compound	space group	method	result
ZrTa2Rh9	P-3m1, No. 164	HSE03	unit cell volume (Z = 1) 174.0 Å³
MnI2	P-3m1	MS2	unit cell volume (Z = 1) 106.0 Å³
MoRh2Al	P4/mmm	r²SCAN	conventional cell volume (4 atoms) 55.40 Å³
Pt2CuAl	P4/mmm, No. 123	DFT-LDA	unit-cell volume 53.22 Å³; number of atoms in the cell 4
In2Ga2SSe5	P-3m1	rev-vdW-DF2	unit cell volume 236.3 Å³; number of atoms in the cell 10; volume per atom 23.63 Å³
TiCoAgAl	I-4m2, No. 119	GGA-PBEsol	unit cell volume 112.7 Å³; number of atoms in the cell 8; volume per atom 14.08 Å³
cubic perovskite KBiO3	-	BLYP	cell volume V 86.13 Å³; number of formula units Z 1; volume per atom 17.23 Å³
Mn3FeRu2Ni3Ga3	Imm2, No. 44	r²SCAN	cell volume V (24 atoms) 297.5 Å³
DyVB4	Pbam	GGA-PBE	cell volume (Z = 4) 240.5 Å³
NaAuS2	Cmcm, No. 63	GGA-PBEsol	unit-cell volume (Z = 4) 409.1 Å³
PbCl2-type CaF2	-	HSE	unit cell volume 151.0 Å³; number of formula units Z 4
Mn6Os7Ga16	Fm-3m	GGA-PBE	unit cell volume (116 atoms) 1764 Å³; volume per atom 15.21 Å³